Simulation summary

Sc2GeS4 [Pnma, orthorhombic] by r2SCAN + spin-orbit coupling → intrinsic σ/τ along the a axis at 900 K 0.00077 ×10¹⁸ per Ω m s, σb/τ (undoped, 900 K) 0.0025 ×10¹⁸ per Ω m s, relaxation-time-normalized electrical conductivity of the undoped crystal parallel to the c axis at 900 K 0.0011 ×10¹⁸ per Ω m s
PtCrSbO6 [P42nm] by r2SCAN+U → vib. free energy (50 K) 78 meV atom⁻¹, vib. free energy (100 K) 77 meV atom⁻¹, vib. free energy (200 K) 71 meV atom⁻¹, vib. free energy (298 K) 58 meV atom⁻¹, vib. free energy (600 K) -16 meV atom⁻¹, vib. free energy (1000 K) -167 meV atom⁻¹
Ba2AlTaO6 [Fm-3m] by MACE-MPA-0+D3(BJ) (machine-learned potential) → longitudinal wave speed cL in a polycrystal 6.367 km s⁻¹, aggregate shear-wave velocity VS 3.670 km s⁻¹, Debye temperature from elastic constants 518.8 K
LaGeSbO6 [P312, trigonal] by r2SCAN → V/N 13.3 A^3/atom
Ta3CrW2C3 [P3m1] by RPA@r2SCAN → ΔEf -0.37 eV per atom
RuAsS [P21] by r2SCAN+rVV10 → crystallographic density Dx 7.02 g cm⁻³, formation energy with respect to competing phases 142 meV atom⁻¹, cohesive energy (E_coh) 4.76 eV per atom [expt.: RuAsS (ruarsite, P21/c): density = 7.08 g/cm³]
KZn2(BO3)Cl2 [R32, rhombohedral], Vac_{K}, in the growth regime where the defect forms most readily by r2SCAN with HSE06 band edges → formation energy with the Fermi level at midgap 0.41 eV
W2MoGa2 [P4/mbm] by WC → density of states within about 0.2 eV of the Fermi energy 0.685 states/eV per atom
HoBe13 [Fm-3c, cubic] by r2SCAN (remark: 4f levels left out) → calculated VBM–CBM gap 0.00 eV
InGaAl3Sb5 [R3m, rhombohedral], (0001)-plane biaxial strain: -1.5% by PBEsol → V/N 29.6 A^3/atom
Mg6Ni2Sn [Immm, orthorhombic] by r2SCAN → CIELAB lightness 84, a* 0.00, colour coordinate b* -1, chroma (C*ab) 1
beta-plumbous oxide, (100)-plane biaxial strain: +3.6% by r2SCAN+rVV10 (remark: doubtful) → hole effective mass (harmonic mean over directions) 2.107 m_e
B2AsP [P-4m2, tetragonal], H_{i} by r2SCAN with HSE06 band edges → ZPL position for electron capture by a center of charge +1 1.14 eV, structural relaxation energy after a defect of charge +1 captures an electron 0.25 eV, average vibrational quantum for electron capture by a centre of charge +1 123 meV, lower-bound Huang-Rhys factor for capture of an electron by the defect with charge +1 2.0, classical nonradiative multiphonon (NMP) barrier for electron capture in charge state +1 0.79 eV, free-to-bound emission peak (radiative electron capture, initial q = +1) 0.89 eV
BaTa2O6 (barium metatantalate) [Cmcm, orthorhombic], temperature: 300 by HSE06 → lattice thermal conductivity along the most conductive direction at 300 K from the Boltzmann transport equation with HSE06 5.05 W m⁻¹ K⁻¹, average isotopically pure lattice thermal conductivity at 300 K (BTE, HSE06) 2.65 W m⁻¹ K⁻¹, 4-phonon scattering normalised by total scattering for heat-transporting modes at 300 K (phonon Boltzmann equation, HSE06 hybrid DFT) 12.5 %, Λ50 at 300 K (phonon BTE, HSE06) 5.0 nm, aa component of the lattice thermal conductivity tensor at 300 K (phonon Boltzmann equation, DFT-HSE06) 5.05 W m⁻¹ K⁻¹, bb component of the lattice thermal conductivity tensor at 300 K (BTE with HSE06 force constants) 1.49 W m⁻¹ K⁻¹
Mo2FeB2 [Immm] by r2SCAN → Drude plasma energy ħΩ_p 3.31 eV, Fermi velocity vF (rms) 3.37 ×10⁵ m/s, resistivity–mean free path product (ρλ) 16.4 ×10⁻¹⁶ Ω m², minimum plasma energy ħω_p 3.09 eV, largest principal plasma frequency 3.47 eV, electrical resistivity times electron mean free path (ρ·λ) for transport along the best axis 14.9 ×10⁻¹⁶ Ω m²
monoclinic dysprosium sesquioxide [C2/m, monoclinic] by r2SCAN (remark: 4f levels left out) → energy above the ground-state hull 27 meV atom⁻¹, crystallographic density Dx 9.06 g cm⁻³ [expt.: Dy2O3 (bcc, Ia-3): density = 8.15 g/cm³]